Calculated properties

At the vdW-DF2 level, Ni6Pd2Sn3Sb (Pmm2) shows a unit-cell volume of 219.8 Å³ and a number of formula units Z of 1. According to DFT-HSE06, GeNi2PdPtSi (P4mm) has a volume of the unit cell (6 atoms) of 77.59 Å³ and a volume per atom of 12.93 Å³. According to DFT-PBE, Mo (molybdenum) (I4/mmm) has a unit-cell volume (2 atoms) of 32.28 Å³. According to DFT (LDA), ReNi7 (Fm-3m) (remark: doubtful) has a volume of the unit cell (Z = 4) of 339.2 Å³. According to HSE12s, half-Heusler AsIrZr (F-43m) has a unit cell volume (Z = 4) of 224.8 Å³. According to r2SCAN+D4, BiMg2Na2P (P4mm) has a cell volume V of 148.3 Å³ and a number of atoms in the cell of 6. According to PET-MAD-S 1.6 (machine-learned potential), Mg2ZnO3 (Immm) has a unit-cell volume (Z = 2) of 113.2 Å³. According to DFT-HSE06, Ti2Zr2BiSb (Cmcm) has a volume of the conventional unit cell (24 atoms) of 511.6 Å³. According to PET-OMat-S (machine-learned potential), Nb3Se4 (P6_3/m) has a volume of the conventional unit cell (Z = 2) of 313.0 Å³. At the DFT-PBEsol level, Sc2SeSi (Cmcm) shows a unit cell volume (Z = 4) of 297.0 Å³ and a volume per atom of 18.56 Å³. According to MACE-MPA-0 (machine-learned potential), Ba4Cu2O3S3 (Cm) has a cell volume V of 545.0 Å³ and a number of formula units Z of 2. At the DFT-r2SCAN level, B6HfK2O12 (R-3) shows a unit cell volume (hexagonal axes, Z = 3) of 761.0 Å³. According to rVV10, beta-potassium hexafluoroaluminate (I4/m) has a unit-cell volume of 1525 Å³, a number of atoms in the cell of 100 and a volume per atom of 15.25 Å³. At the r2SCAN+rVV10 level, BLaNRh (P4/nmm) shows a conventional cell volume of 111.6 Å³, a number of atoms in the cell of 8 and a volume per atom of 13.94 Å³. According to r2SCAN+rVV10, WVTe4 (R3m) has a cell volume V (hexagonal axes, 18 atoms) of 467.9 Å³. According to HSE12s, Ge2NbTa2Zr (I4mm) has a volume of the conventional unit cell (12 atoms) of 213.9 Å³. According to r2SCAN+D3(BJ)-ATM, Ca2O6Sc3 (C2/m) has a conventional cell volume of 279.9 Å³ and a number of atoms in the cell of 22. According to PET-OMat-S (machine-learned potential), Ag3AsCa3P2 (P-62c) has a conventional cell volume (18 atoms) of 373.5 Å³. At the DFT-PBE level, Al2As2GaP (Imm2) shows a unit cell volume of 271.5 Å³, a number of formula units Z of 2 and a volume per atom of 22.62 Å³. At the DFT-PBEsol level, Bi4GeTe7 (P-3m1) shows a unit cell volume (12 atoms) of 386.5 Å³. According to AM05, AgLi5O8Sb2 (P-4) has a unit cell volume of 195.4 Å³ and a number of atoms in the cell of 16. At the DFT-r2SCAN level, face-centered cubic ruthenium shows a volume of the unit cell of 54.24 Å³ and a number of atoms in the cell of 4. According to EAM (force field), Al5Pt2Ti (I4/mmm) (remark: doubtful: it relaxed to a cell whose proportions differ from the given one's by over 8%) has a unit cell volume (Z = 2) of 253.9 Å³. At the PET-OMat-S+D3(BJ) (machine-learned potential) level, GaKTe2 (I-42d) shows a unit cell volume (16 atoms) of 559.0 Å³ and a volume per atom of 34.94 Å³.